At the DFT-r2SCAN level, Na₂AcTcN₄ (Pmn2₁) shows a field gradient Vzz (Tc) of 4.92 ×10²¹ V/m², a field gradient's asymmetry (Tc) of 0.66, a quadrupole coupling size (Tc) of 15.3 MHz and a highest NQR line (Tc) of 2.46 MHz.
At the DFT-r2SCAN level, CaBi2GaO6 (R3) shows a field gradient Vzz (Ca) of 1.80 ×10²¹ V/m², a field gradient's asymmetry (Ca) of 0.00, a quadrupole coupling size (Ca) of 1.77 MHz, a highest NQR line (Ca) of 0.380 MHz, a field gradient Vzz (Ga) of 1.88 ×10²¹ V/m² and a field gradient's asymmetry (Ga) of 0.00.
At the DFT-r2SCAN level, TbCo₄B (P6/mmm) shows a field gradient Vzz (B) of -0.49 ×10²¹ V/m², a field gradient's asymmetry (B) of 0.45, a quadrupole coupling size (B) of 0.479 MHz and a highest NQR line (B) of 0.247 MHz.
At the DFT-r2SCAN level, Ca₅Al₂ (R3̄m) shows a field gradient Vzz (Al) of 0.12 ×10²¹ V/m², a field gradient's asymmetry (Al) of 0.00, a quadrupole coupling size (Al) of 0.408 MHz and a highest NQR line (Al) of 0.122 MHz.